Calculated properties

formula, symmetry, system, theory, remark, result
CaPt2AlGe, "P4/nmm, #129", "lead-on-aluminum substitution, doped with 25% lead", mBEEF, -, DOS within ~0.4 eV of EF 0.504 states/eV per atom
CaPbTi2O6, "Pmm2, #25", -, LAK, doubtful: it includes the strain energy of another functional's geometry, ΔHf -3.06 eV per atom
Ta6Mo5Ni, "Immm, #71", -, r2SCAN, -, magnetic moment per atom 0.00 μ_B/atom
Ni9Zn2Sb, "P4/mmm, #123", -, r2SCAN, -, maximum spin moment within an atomic sphere 0.58 μB